Task: estimate the MACE-MPA-0 (machine-learned potential) result for ZrSiGe2 in Pmm2.
Answer: unit-cell volume (4 atoms) 79.13 Å³ and volume per atom 19.78 Å³

Task: estimate the GGA-PBE result for LaAlNb₂O₈ in Cm.
Answer: unit cell volume 356.6 Å³ and number of atoms in the cell 24

Task: estimate the mBEEF result for Fe₄Ti₃Si in Im3̄m.
Answer: unit cell volume 190.0 Å³ and number of atoms in the cell 16

Task: estimate the MACE-MPA-0 (machine-learned potential) result for LaFeIrSi2 in I-4m2.
Answer: volume of the conventional unit cell (10 atoms) 170.5 Å³ and volume per atom 17.05 Å³

Task: estimate the r²SCAN result for CaGe₂Bi₂ in P1̄.
Answer: unit cell volume (80 atoms) 2241 Å³ and volume per atom 28.01 Å³

Q: What does PET-OMAD-S (machine-learned potential) give for SiGe₃ in I4̄2d?
A: The unit cell volume is 351.4 Å³ and the number of formula units Z is 4.

Q: What does HSE give for CuPN₂ in I4̄2d?
A: The unit cell volume is 153.2 Å³ and the number of atoms in the cell is 16.

Q: What does GGA-PBEsol give for Tl₂YBiS₄ in Imma?
A: The unit-cell volume is 796.9 Å³, the number of atoms in the cell is 32 and the volume per atom is 24.90 Å³.

Task: estimate the r²SCAN result for YNb₃O₆ in C2/m.
Answer: unit cell volume 259.0 Å³ and number of formula units Z 2

Q: What does GGA-PBEsol give for Sc₂BiSbO₆ in R3?
A: The conventional cell volume (hexagonal axes, 30 atoms) is 410.9 Å³.

Task: estimate the r²SCAN result for Lu₂Ta₂O₇Cl₂ in C2/m.
Answer: unit cell volume (26 atoms) 359.3 Å³ and volume per atom 13.82 Å³

Task: estimate the r²SCAN result for Sr2PtGaN in P21/m.
Answer: volume of the unit cell (10 atoms) 227.4 Å³

Q: What does r²SCAN give for Ba₂La₇As₃S₆ in I4/mmm?
A: The unit-cell volume (36 atoms) is 1025 Å³.

Q: What does PET-OMAD-S (machine-learned potential) give for Zr₃Ti₃Ta₂N₂ in Fmmm?
A: The cell volume V is 632.6 Å³ and the number of formula units Z is 4.

Q: What does r2SCAN+U give for LaBiO₃ in C2/m?
A: The unit cell volume (Z = 24) is 2147 Å³.

Q: What does r²SCAN give for Ba₄Sr₅B₆N₁₂ in P4̄3m?
A: The volume of the conventional unit cell (Z = 1) is 477.9 Å³.

Task: estimate the GGA-PBEsol result for Mn2Co4Ga2C in I4/mmm.
Answer: unit cell volume (Z = 2) 192.9 Å³

Q: What does MS2 give for MgMnSeTe in Pmm2?
A: The unit cell volume (Z = 1) is 113.8 Å³ and the volume per atom is 28.44 Å³.

Task: estimate the PET-OMAD-S (machine-learned potential) result for Cd₃Be₂Se₄Te in Imm2.
Answer: conventional cell volume 477.6 Å³, number of formula units Z 2 and volume per atom 23.88 Å³

Q: What does r2SCAN+D3(BJ) give for Ga₂BiSbSe₄Te₂ in Cm?
A: The conventional cell volume (Z = 2) is 540.6 Å³ and the volume per atom is 27.03 Å³.

Q: What does GGA-PBE give for L10 NiFe in P4/mmm?
A: The volume of the unit cell is 22.95 Å³ and the number of atoms in the cell is 2.

Q: What does r2SCAN+rVV10 give for zinc blende BeS in F4̄3m?
A: The unit-cell volume is 114.6 Å³, the number of atoms in the cell is 8 and the volume per atom is 14.33 Å³.

Task: estimate the PET-OMat-S (machine-learned potential) result for ZrTi4N5 in R-3m.
Answer: unit cell volume (hexagonal axes) 303.5 Å³ and number of formula units Z 3

Task: estimate the rev-vdW-DF2 result for NiPSe₃ in C2/m.
Answer: conventional cell volume 422.1 Å³, number of atoms in the cell 20 and volume per atom 21.11 Å³